Computed values

When CdIn2S4 (Fd-3m) is calculated with r²SCAN+rVV10, the maximum directional lattice thermal conductivity at 300 K from the Boltzmann transport equation with r2SCAN is 6.18 W/m·K.
We ran r²SCAN on orthorhombic As1 In2 P1 (Pmn21) and found that its maximum directional lattice thermal conductivity at 300 K from the Boltzmann transport equation with r2SCAN is 36.26 W/m·K.